tantalum indium sulfide (TaInS$_{2}$) (space group P6$_{3}$/mmc, #194) | GGA-PBE | volume of the conventional unit cell: 172.5 Å³ | number of formula units Z: 2
yttrium scandium niobium oxide (Y$_{2}$ScNbO$_{7}$) (space group Cmcm, #63) | GGA-PBEsol | unit cell volume (44 atoms): 544.1 Å³
cadmium mercury sulfide (Cd$_{3}$HgS$_{4}$) (space group Pm-3m, #221) | r2SCAN+D3(BJ) | unit cell volume: 161.8 Å³ | number of formula units Z: 1
aluminum tantalate (space group Cmmm, #65) | r2SCAN meta-GGA | cell volume: 123.9 Å³ | number of atoms in the cell: 12
nickel manganese chloride (NiMn$_{2}$Cl$_{6}$) (space group P-1, #2) | r2SCAN+U+rVV10 | unit cell volume (Z = 2): 379.6 Å³ | volume per atom: 21.09 Å³
gallium aluminum nitride (Ga$_{6}$AlN$_{7}$) (space group C2/m, #12) | SevenNet-l3i5 (machine-learned potential) | unit cell volume: 268.0 Å³ | number of formula units Z: 2 | volume per atom: 9.573 Å³
V2Ni13 (space group P-1) | r2SCAN meta-GGA | unit cell volume (15 atoms): 159.5 Å³
La-Pt-Ni-Zn compound LaPtNiZn (space group R3m, #160) | HSE06 hybrid DFT | volume of the unit cell (hexagonal axes, Z = 3): 235.3 Å³
thallium indium fluoride (TlInF$_{3}$) (space group I4/mmm, #139) | GGA-PBEsol | unit-cell volume: 370.3 Å³ | number of formula units Z: 4
Sc-Ta-Fe compound ScTaFe$_{4}$ (space group P-6m2, #187) | r2SCAN meta-GGA | unit cell volume (Z = 2): 167.6 Å³
Zr-Ta compound ZrTa (space group Cmmm, #65) | GGA-PBEsol | unit-cell volume: 77.74 Å³ | number of atoms in the cell: 4
strontium magnesium silicide (SrMgSi$_{4}$) (space group P6/mmm, #191) | PBEsol+D3 | unit-cell volume (Z = 1): 111.7 Å³